Computed values

Compound; Symmetry; Functional; Remark; Result
Na2LiSn; P63/mmc; r²SCAN; the magnetic order is undecided; magnetic moment 0.2 μB per formula unit
AgIn2AsS2; I-4m2; r2SCAN+rVV10; -; net magnetic moment 0.00 μB per formula unit
HgMn3S2Te2; Cm; TASK; -; total spin moment 0.00 μB per formula unit
HfCoAs; P4/nmm; r²SCAN; -; total magnetic moment 0.00 μB per formula unit
Ra2ErMoO6; Fm-3m; PBEsol+U; another spin order may be lower; magnetic moment per formula unit 2.93 μB
CaHfIr2; Cmcm; r2SCAN+rVV10; -; net magnetic moment 0.00 μB per formula unit
TaRuCoNi; Pmmm; AM05; -; net magnetic moment 0.79 μB per formula unit
Mn4Ir2Pd4Si; P4/mmm; r²SCAN; -; magnetic moment 0.9 μB per formula unit
Nd3YAl4O12; R-3c; HSE; 4f moments left out; total magnetic moment per formula unit 0.00 μB
Na2PdSn; F-43m; r2SCAN+rVV10; -; total magnetic moment 0.00 μB/formula unit
arsenic triiodide; Fdd2; r2SCAN+D4; -; total magnetic moment 0.00 μB/formula unit
YCo3H2; R-3m; r²SCAN; -; magnetic moment per formula unit 3.6 μB
CaSi2B2O8; P-1; r²SCAN; -; total magnetic moment 0.00 μB/formula unit
ScWAs3; P1; r2SCAN+rVV10; -; magnetic moment 0.00 μB per formula unit
K2ReCl3Br3; R3m; GGA-PBEsol; another spin order may be lower; total spin moment per formula unit 3.00 μB
Rb4MoS4; P-43m; LDA; another spin order may be lower; total magnetic moment per formula unit 2.05 Bohr magnetons